We ran r²SCAN with HSE06 band edges on the TiCr$_{2}$/AlSb (001) interface (remark: this method failed its lab check) and found that its φ$_{Bn}$ is 1.07 eV and its φ$_{Bp}$ is 0.51 eV. When the cubic Fe (111)/cubic K$_{2}$PdCl$_{6}$ (111) interface is calculated with r²SCAN+rVV10 with HSE06 band edges (remark: this method failed a lab check: a barrier's change between two metals on one substrate), the φ$_{Bn}$ is 0.446 eV and the φ$_{Bp}$ is 1.69 eV. When the face-centered cubic Au (111)/trigonal MgCl$_{2}$ (0001) interface is calculated with r²SCAN+rVV10 with HSE06 band edges (remark: this method failed a lab check: a barrier's change between two metals on one substrate), the φ$_{Bn}$ is 2.62 eV and the φ$_{Bp}$ is 4.39 eV. We ran r²SCAN+rVV10 with HSE06 band edges on the delafossite PtCoO$_{2}$ (11$\bar{2}$0)/tetragonal Ba$_{2}$PbO$_{4}$ (001) interface (remark: this method failed a lab check: a barrier's change between two metals on one substrate) and found that its φ$_{Bn}$ is 0.15 eV and its φ$_{Bp}$ is 2.26 eV. We ran r²SCAN+rVV10 with HSE06 band edges on the α-Ti$_{3}$SiC$_{2}$ (0001)/cubic BAs (110) interface (remark: this method failed a lab check: a barrier's change between two metals on one substrate) and found that its φ$_{Bn}$ is 1.17 eV and its φ$_{Bp}$ is 0.589 eV. We ran HSE06 hybrid DFT on interstitial H at the C49-TiSi$_{2}$(131)/Si(111) interface (1.3×10¹⁴ per cm²) (remark: an idealized interface; the same calculation in r2SCAN failed its lab check) and found that its n-type Schottky barrier Φ$_{Bn}$ is 0.85 eV and its barrier height for hole injection from the contact is 0.30 eV. When the cubic Co$_{2}$MnSi (111)/cubic C (111) interface is calculated with r²SCAN+rVV10 with HSE06 band edges (remark: this method failed a lab check: a barrier's change between two metals on one substrate), the φ$_{Bn}$ is 4.01 eV and the φ$_{Bp}$ is 1.29 eV. When ZrSe$_{3}$ monolayer on a NiAl (110) electrode is calculated with r²SCAN+rVV10 with HSE06 band edges (remark: the sheet didn't stay whole; this method failed a lab check: a barrier's change between two contacts, against spectra), the φ$_{Bn}$ is 0.209 eV and the φ$_{Bp}$ is 1.02 eV. We ran r²SCAN with HSE06 band edges on the RuGa/diamond (001) interface (remark: this method failed its lab check) and found that its φ$_{Bn}$ is 4.51 eV and its φ$_{Bp}$ is 0.79 eV. We ran r²SCAN+rVV10 with HSE06 band edges on the D019 Ti$_{3}$Al (10$\bar{1}$0)/rhombohedral KYS$_{2}$ (10$\bar{1}$4) interface (remark: this method failed a lab check: a barrier's change between two metals on one substrate) and found that its φ$_{Bn}$ is 0.416 eV and its φ$_{Bp}$ is 2.84 eV. We ran r²SCAN with HSE06 band edges on the HfGe/3C-SiC (110) interface (remark: this method failed its lab check) and found that its φ$_{Bn}$ is 0.78 eV and its φ$_{Bp}$ is 1.44 eV. We ran r²SCAN with HSE06 band edges on YCo5 on 3C-SiC(001) (remark: this method failed its lab check) and found that its φ$_{Bn}$ is 0.37 eV and its φ$_{Bp}$ is 1.85 eV. In the lab, Os on Si shows a Schottky barrier for electrons of 0.7 eV (300 K, n-type, highest reported value). We ran r²SCAN with HSE06 band edges on the Os/Si (110) interface and found that its φ$_{Bn}$ is 0.27 eV and its φ$_{Bp}$ is 0.85 eV. We ran r²SCAN+rVV10 with HSE06 band edges on Tl (0001) on YAlO$_{3}$ (001) (orthorhombic perovskite type) and found that its φ$_{Bn}$ is 3.23 eV. When the CaSi/Si (001) interface is calculated with r²SCAN with HSE06 band edges (remark: this method failed its lab check), the φ$_{Bn}$ is 0.52 eV and the φ$_{Bp}$ is 0.60 eV. We ran r²SCAN with hybrid band edges on the a-Sc$_{0.7}$Nb$_{0.3}$O$_{1.8}$/4H-SiC heterojunction (remark: a learned potential made the glass; this method failed a lab check: barrier for electrons) and found that its CBO (Sc$_{0.7}$Nb$_{0.3}$O$_{1.8}$ minus 4H-SiC) is -0.00100 eV.